According to r2SCAN+rVV10, As4SiSr4 (P-43n, no. 218) has a bulk modulus K of 49 GPa.
According to r2SCAN+rVV10, Ge7Li17Mg5Pd7Te4 (R3m, no. 160) has a bulk modulus K of 57 GPa.
According to r2SCAN, intermetallic W3Mo (P4/mmm, no. 123) has a bulk modulus K of 309 GPa.
According to r2SCAN+rVV10, CuFHO (P2_1/c, no. 14) has a bulk modulus K of 83 GPa.
According to r2SCAN, intermetallic NbPd3 (P6_3/mmc, no. 194) has a bulk modulus K of 214 GPa.
According to r2SCAN, copper cobalt gallium selenide (CuCo4GaSe8) (F-43m, no. 216) has a bulk modulus K of 97 GPa.
At the PBEsol level, intermetallic NbTaW4 (Cmmm, no. 65) shows a bulk modulus K of 278 GPa.
At the PBEsol level, MgHg3SeTe3 (P3m1) shows a bulk modulus K of 42 GPa.
According to r2SCAN+rVV10, ZnSbAsO4 (Pbam) has a bulk modulus K of 62 GPa.
At the r2SCAN level, CaB2O4 (Pbcn) shows a bulk modulus K of 84 GPa.
At the r2SCAN level, scandium titanium manganese silicide (Sc2TiMnSi2) (P-4m2, no. 115) shows a bulk modulus K of 99 GPa.
At the PET-MAD-S 1.6 (machine-learned potential) level, perovskite CuF3Rb (I4/mcm, no. 140) shows a bulk modulus K of 42 GPa.